First-principles data

r2SCAN predicts that ZrTiAs$_{2}$ (P6$_{3}$mc, no. 186) has a volume of the unit cell (8 atoms) of 151.0 Å³ and a volume per atom of 18.87 Å³.
PBE predicts that Na$_{2}$In$_{2}$GeS$_{6}$ (Cc, no. 9) has a unit-cell volume of 1173 Å³ and a number of formula units Z of 4.
HSE06 gives CuSnAs$_{2}$ (I$\bar{4}$2d, no. 122) a cell volume of 383.4 Å³ and a number of formula units Z of 4.
r2SCAN predicts that ThPtSn (F-43m) has a volume of the unit cell (Z = 4) of 314.0 Å³ and a volume per atom of 26.17 Å³.
r2SCAN+U gives BiCrGeO$_{5}$ (Pbam, no. 55) a unit cell volume (32 atoms) of 373.8 Å³.
r2SCAN+U gives GdMo$_{5}$O$_{8}$ (P2$_{1}$/c, no. 14) a unit cell volume of 710.6 Å³ and a number of formula units Z of 4.
HSE06 gives LaRuBiO$_{6}$ (P312, no. 149) a unit cell volume (9 atoms) of 130.8 Å³.
PBEsol gives Ti$_{3}$Ru$_{2}$CoAl$_{3}$ (P$\bar{6}$2m, no. 189) a volume of the conventional unit cell (Z = 1) of 128.8 Å³ and a volume per atom of 14.31 Å³.